scandium aluminum indium nitride (Sc2AlIn3N6) (C2/m) was studied in PET-OMAD-S (machine-learned potential), where its unit cell volume equals 273.3 Å³ and its number of atoms in the cell equals 24.
the La-Au compound La4Au (I4/m) was studied in PBEsol, where its volume of the conventional unit cell equals 308.6 Å³, its number of atoms in the cell equals 10 and its volume per atom equals 30.86 Å³.
pyrochlore lanthanum dititanate was studied in HSE06, where its cell volume (Z = 8) equals 1122 Å³.
Within PBEsol, Cu3Sn2Sb2 (Cm) is found to have a cell volume V (14 atoms) of 276.0 Å³.
Within PBEsol, the Fe-Co-Ni compound FeCo2Ni3 (P4mm) is found to have a volume of the conventional unit cell of 63.12 Å³, a number of formula units Z of 1 and a volume per atom of 10.52 Å³.
Within PBEsol, Br2 Ca1 F2 Sr1 (P-1) is found to have a unit cell volume of 303.4 Å³ and a number of formula units Z of 2.
wulfenite (PbMoO4) (I41/a) was studied in PBE, where its volume of the conventional unit cell (24 atoms) equals 373.9 Å³ and its volume per atom equals 15.58 Å³.
potassium copper tantalum selenide (K2CuTaSe4) (Fddd) was studied in HSE06, where its unit-cell volume equals 1941 Å³, its number of formula units Z equals 8 and its volume per atom equals 30.33 Å³.